Calculated properties

Q: What does DFT (r2SCAN) give for La(SeO3)F (P2_1/c, no. 14)?
A: The volume is 15 Å³ per atom.